DFT results

formula, space group, method, volume of the unit cell [Å³], number of formula units Z, volume per atom [Å³]
cubic mercury telluride, F4̄3m, PBEsol, 276.8, 4, 34.61